triclinic Au$_2$BaGeS$_3$Se (P1) by r²SCAN and r²SCAN+rVV10 (remark: signs depend on the cell's orientation) -> electrooptic constant r$_{32}$ 0.67 pm/V, electrooptic constant r$_{23}$ -0.54 pm/V, electrooptic constant r$_{42}$ -0.52 pm/V, electrooptic constant r$_{22}$ -0.51 pm/V, electrooptic constant r$_{61}$ 0.50 pm/V, electrooptic constant r$_{43}$ 0.48 pm/V
rhombohedral CdCsN$_3$O$_6$ (R3) by r2SCAN meta-GGA (remark: signs depend on the cell's orientation) -> electrooptic constant r$_{33}$ 2.90 pm/V, electrooptic constant r$_{11}$ -0.84 pm/V, electrooptic constant r$_{13}$ 0.64 pm/V, electrooptic constant r$_{41}$ -0.51 pm/V, electrooptic constant r$_{51}$ 0.49 pm/V, electrooptic constant r$_{22}$ 0.41 pm/V
monoclinic C$_2$H$_9$Ag$_2$N$_2$S$_3$Sb (Pc) by r²SCAN and r²SCAN+rVV10 (remark: signs depend on the cell's orientation) -> electrooptic constant r$_{23}$ 0.23 pm/V, electrooptic constant r$_{21}$ 0.17 pm/V, electrooptic constant r$_{33}$ 0.06 pm/V, electrooptic constant r$_{42}$ 0.02 pm/V
BeZnSn2As4 (I-4) by r2SCAN meta-GGA (remark: signs depend on the cell's orientation) -> electrooptic constant r$_{63}$ -1.69 pm/V, electrooptic constant r$_{41}$ -1.54 pm/V, electrooptic constant r$_{51}$ 0.62 pm/V, electrooptic constant r$_{13}$ 0.48 pm/V
triclinic As$_2$BaF$_{12}$ (P1) by r²SCAN and r²SCAN+rVV10 (remark: signs depend on the cell's orientation) -> electrooptic constant r$_{33}$ -0.03 pm/V, electrooptic constant r$_{11}$ -0.03 pm/V, electrooptic constant r$_{53}$ 0.03 pm/V, electrooptic constant r$_{62}$ 0.03 pm/V, electrooptic constant r$_{51}$ 0.01 pm/V, electrooptic constant r$_{42}$ 0.01 pm/V
chalcopyrite CuGaS2 (I-42d) by r2SCAN meta-GGA (remark: signs depend on the cell's orientation) -> electrooptic constant r$_{41}$ -1.89 pm/V, electrooptic constant r$_{63}$ -1.78 pm/V
ZnIn2TeS3 (P1) by r²SCAN and r²SCAN+rVV10 (remark: signs depend on the cell's orientation) -> electrooptic constant r$_{62}$ -1.25 pm/V, electrooptic constant r$_{21}$ -1.11 pm/V, electrooptic constant r$_{32}$ -1.02 pm/V, electrooptic constant r$_{61}$ -0.65 pm/V, electrooptic constant r$_{23}$ -0.50 pm/V, electrooptic constant r$_{13}$ -0.44 pm/V
monoclinic Ag$_2$CdS$_3$SiTe (Cm) by r2SCAN meta-GGA (remark: signs depend on the cell's orientation) -> electrooptic constant r$_{51}$ -3.22 pm/V, electrooptic constant r$_{13}$ -2.98 pm/V, electrooptic constant r$_{42}$ 1.40 pm/V, electrooptic constant r$_{53}$ -1.11 pm/V, electrooptic constant r$_{11}$ -0.90 pm/V, electrooptic constant r$_{31}$ -0.85 pm/V
rhombohedral K$_2$O$_9$Si$_3$Ti (R3) by r2SCAN meta-GGA (remark: signs depend on the cell's orientation) -> electrooptic constant r$_{11}$ -2.06 pm/V, electrooptic constant r$_{33}$ 1.08 pm/V, electrooptic constant r$_{41}$ -0.86 pm/V, electrooptic constant r$_{13}$ -0.28 pm/V, electrooptic constant r$_{51}$ -0.14 pm/V, electrooptic constant r$_{22}$ 0.12 pm/V
hexagonal BaO$_4$Sn$_3$ (P$\bar{6}$2c) by r2SCAN meta-GGA (remark: signs depend on the cell's orientation) -> electrooptic constant r$_{11}$ -2.25 pm/V
tetragonal BeCN$_2$ (I$\bar{4}$2d) by r2SCAN meta-GGA (remark: signs depend on the cell's orientation) -> electrooptic constant r$_{41}$ -0.76 pm/V, electrooptic constant r$_{63}$ -0.57 pm/V
huntite-type B$_4$Ga$_3$O$_{12}$Y by r2SCAN meta-GGA (remark: signs depend on the cell's orientation) -> electrooptic constant r$_{11}$ -1.24 pm/V, electrooptic constant r$_{41}$ -0.08 pm/V